r2SCAN+U gives Ca2CoPoO6 (P21/c) an average Bader volume per Ca atom of 11.6 Å³, an average Bader volume per Co atom of 9.0 Å³, an average Bader volume per Po atom of 11.8 Å³ and an average Bader volume per O atom of 13.5 Å³.

r2SCAN gives NbFeB2 (Pnma) an average Bader volume per Nb atom of 11.8 Å³, an average Bader volume per Fe atom of 10.0 Å³ and an average Bader volume per B atom of 8.7 Å³.

r2SCAN+rVV10 gives BaSeF (C2/m) an average Bader volume per Ba atom of 24.8 Å³, an average Bader volume per Se atom of 33.1 Å³ and an average Bader volume per F atom of 14.4 Å³.

r2SCAN gives Sc3Ag2Zn (P-3m1) an average Bader volume per Sc atom of 12.2 Å³, an average Bader volume per Ag atom of 27.9 Å³ and an average Bader volume per Zn atom of 24.6 Å³.

r2SCAN+rVV10 predicts that MnCPH6Cl3 (P1) has an average Bader volume per Mn atom of 11.0 Å³, an average Bader volume per C atom of 13.4 Å³, an average Bader volume per P atom of 8.3 Å³, an average Bader volume per H atom of 7.5 Å³ and an average Bader volume per Cl atom of 30.4 Å³.

r2SCAN+rVV10 predicts that C4H3KO4 (Pbcm) has an average Bader volume per K atom of 20.0 Å³, an average Bader volume per H atom of 4.4 Å³, an average Bader volume per C atom of 7.8 Å³ and an average Bader volume per O atom of 17.1 Å³.

r2SCAN predicts that KYNb6F18 (R3) has an average Bader volume per K atom of 20.1 Å³, an average Bader volume per Y atom of 12.5 Å³, an average Bader volume per Nb atom of 12.4 Å³ and an average Bader volume per F atom of 15.3 Å³.

r2SCAN predicts that Ag2S2O7 (silver(I) disulfate) (P-1) has an average Bader volume per Ag atom of 18.5 Å³, an average Bader volume per S atom of 3.8 Å³ and an average Bader volume per O atom of 14.0 Å³.

r2SCAN+rVV10 predicts that Ba2As2Se5 (P21) has an average Bader volume per Ba atom of 27.2 Å³, an average Bader volume per As atom of 20.0 Å³ and an average Bader volume per Se atom of 33.6 Å³.

r2SCAN gives BaAl4O7 (Pmn21) an average Bader volume per Ba atom of 26.6 Å³, an average Bader volume per Al atom of 3.5 Å³ and an average Bader volume per O atom of 17.3 Å³.

r2SCAN predicts that Tm2Ni2Al (Immm) has an average Bader volume per Tm atom of 16.2 Å³, an average Bader volume per Ni atom of 20.7 Å³ and an average Bader volume per Al atom of 15.1 Å³.

r2SCAN predicts that CsNaSiF6 (P312) has an average Bader volume per Cs atom of 37.4 Å³, an average Bader volume per Na atom of 8.5 Å³, an average Bader volume per Si atom of 2.3 Å³ and an average Bader volume per F atom of 16.1 Å³.

r2SCAN predicts that Mn2Pd3Au4 (C2/m) has an average Bader volume per Mn atom of 11.0 Å³, an average Bader volume per Pd atom of 16.2 Å³ and an average Bader volume per Au atom of 18.4 Å³.

r2SCAN gives Sc5Ru6Si (Immm) an average Bader volume per Sc atom of 9.7 Å³, an average Bader volume per Ru atom of 20.7 Å³ and an average Bader volume per Si atom of 13.5 Å³.

r2SCAN+rVV10 predicts that C5H6AgNO3 (P21) has an average Bader volume per Ag atom of 19.6 Å³, an average Bader volume per C atom of 7.0 Å³, an average Bader volume per O atom of 15.8 Å³, an average Bader volume per N atom of 13.2 Å³ and an average Bader volume per H atom of 5.6 Å³.

r2SCAN predicts that La2MnGe4 (Amm2) has an average Bader volume per La atom of 22.8 Å³, an average Bader volume per Mn atom of 14.1 Å³ and an average Bader volume per Ge atom of 25.2 Å³.